r2SCAN gives Sc4HfN4 (R-3m) a temperature coefficient of resistance (TCR) at room temperature of 0.47 % per K, a 77 K resistivity of 1.5 micro-ohm cm, a resistivity of a 8 nm nanowire along the most favorable of the three axes at room temperature of 33 micro-ohm cm, a current-weighted MFP at room temperature of 6.4 nm, a Drude relaxation time at room temperature of 13 fs and a κe (Wiedemann–Franz, 300 K) of 26 W m⁻¹ K⁻¹.
r2SCAN predicts that TiPd5Ge (P4/mmm) has a temperature coefficient of resistance (TCR) at room temperature of 0.36 % per K, a 77 K resistivity of 3.6 micro-ohm cm, a resistivity of a 8 nm nanowire along the most favorable of the three axes at room temperature of 61 micro-ohm cm, a current-weighted MFP at room temperature of 18 nm, a Drude relaxation time at room temperature of 29 fs and a κe (Wiedemann–Franz, 300 K) of 31 W m⁻¹ K⁻¹.
r2SCAN gives YCuSb2 (P4/nmm) a temperature coefficient of resistance (TCR) at room temperature of 0.35 % per K, a 77 K resistivity of 3.9 micro-ohm cm, a resistivity of a 8 nm nanowire along the most favorable of the three axes at room temperature of 35 micro-ohm cm, a current-weighted MFP at room temperature of 9.6 nm, a Drude relaxation time at room temperature of 9.1 fs and a κe (Wiedemann–Franz, 300 K) of 36 W m⁻¹ K⁻¹.
r2SCAN gives Ir2ZnAl (P4/mmm) a temperature coefficient of resistance (TCR) at room temperature of 0.36 % per K, a 77 K resistivity of 0.48 micro-ohm cm, a resistivity of a 8 nm nanowire along the most favorable of the three axes at room temperature of 12 micro-ohm cm, a current-weighted MFP at room temperature of 40 nm, a Drude relaxation time at room temperature of 36 fs and a κe (Wiedemann–Franz, 300 K) of 250 W m⁻¹ K⁻¹.
r2SCAN gives BaIn (Cmcm) a temperature coefficient of resistance (TCR) at room temperature of 0.34 % per K, a 77 K resistivity of 15 micro-ohm cm, a resistivity of a 8 nm nanowire along the most favorable of the three axes at room temperature of 110 micro-ohm cm, a current-weighted MFP at room temperature of 11 nm, a Drude relaxation time at room temperature of 18 fs and a κe (Wiedemann–Franz, 300 K) of 11 W m⁻¹ K⁻¹.
r2SCAN predicts that Ta2Te3 (C2/m) has a temperature coefficient of resistance (TCR) at room temperature of 0.34 % per K, a 77 K resistivity of 46 micro-ohm cm, a resistivity of a 8 nm nanowire along the most favorable of the three axes at room temperature of 180 micro-ohm cm, a current-weighted MFP at room temperature of 2.9 nm, a Drude relaxation time at room temperature of 8.6 fs and a κe (Wiedemann–Franz, 300 K) of 3.4 W m⁻¹ K⁻¹.
r2SCAN gives Nb5Pd4P4 (I4/m) a temperature coefficient of resistance (TCR) at room temperature of 0.37 % per K, a 77 K resistivity of 10 micro-ohm cm, a resistivity of a 8 nm nanowire along the most favorable of the three axes at room temperature of 96 micro-ohm cm, a current-weighted MFP at room temperature of 3.7 nm, a Drude relaxation time at room temperature of 10 fs and a κe (Wiedemann–Franz, 300 K) of 10 W m⁻¹ K⁻¹.
r2SCAN predicts that orthorhombic Ni2Si has a temperature coefficient of resistance (TCR) at room temperature of 0.38 % per K, a 77 K resistivity of 2.5 micro-ohm cm, a resistivity of a 8 nm nanowire along the most favorable of the three axes at room temperature of 29 micro-ohm cm, a current-weighted MFP at room temperature of 7.3 nm, a Drude relaxation time at room temperature of 14 fs and a κe (Wiedemann–Franz, 300 K) of 40 W m⁻¹ K⁻¹.